First-principles data

Co1 Ir1 Sc2 in Fm-3m
functional: PET-OMat-S (machine-learned potential)
unit cell volume (Z = 4): 258.3 Å³

Ba1 Bi1 S2 Te1 in Cmce
functional: r2SCAN+rVV10
cell volume V: 1204 Å³
number of atoms in the cell: 40

Mo1 Ni1 W2 in Fm-3m
functional: BEEF-vdW
cell volume V: 239.0 Å³
number of formula units Z: 4
volume per atom: 14.94 Å³

thallium tin trichloride in R-3
functional: r2SCAN+rVV10
volume of the unit cell (hexagonal axes, Z = 6): 937.9 Å³

Cu3 O2 S2 Sr1 in Amm2
functional: r2SCAN+D3(BJ)-ATM
unit cell volume: 272.7 Å³
number of atoms in the cell: 16
volume per atom: 17.04 Å³

O6 Se2 Ti1 in P2₁/c
functional: MACE-MPA-0 (machine-learned potential)
conventional cell volume (Z = 2): 272.8 Å³

Bi2 Cs1 K1 O4 in C2
functional: GGA-PBEsol
volume of the unit cell: 350.2 Å³
number of formula units Z: 2

Ba1 Bi1 O6 Sb1 Sr1 in F-43m
functional: vdW-DF-cx
volume of the conventional unit cell: 636.3 Å³
number of atoms in the cell: 40